DFT results

PET-OMat-S (machine-learned potential) gives orthorhombic magnesium mercury zinc telluride MgHgZnTe<sub>3</sub> (Pmm2) a bulk modulus of 36 GPa.